Simulation summary

With HSE06, we obtain for NiPt (space group R-3m) a conventional cell volume (hexagonal axes) of 81.66 Å³ and a number of formula units Z of 3.

With r²SCAN, we obtain for AgGaZn (space group I4mm) a unit cell volume of 97.81 Å³ and a number of atoms in the cell of 6.

Calculations on Ba3FeNbO7 (space group I4mm) with r²SCAN yield a volume of the conventional unit cell (24 atoms) of 362.2 Å³ and a volume per atom of 15.09 Å³.

With MACE-MPA-0 (machine-learned potential), we obtain for corundum-type O3Ti2 (space group R-3c) a unit cell volume (hexagonal axes, Z = 6) of 316.8 Å³.

Calculations on GaMgRu (space group Pmmm) with r²SCAN yield a unit cell volume (3 atoms) of 54.16 Å³ and a volume per atom of 18.05 Å³.

With r²SCAN, we obtain for PdTe2Zr (space group P3m1) a cell volume V of 106.4 Å³, a number of formula units Z of 1 and a volume per atom of 26.59 Å³.

With LDA, we obtain for GeSi3 (space group P3m1) a conventional cell volume of 81.22 Å³ and a number of atoms in the cell of 4.

With PBEsol+D3(BJ), we obtain for Te-I a cell volume V (3 atoms) of 89.74 Å³.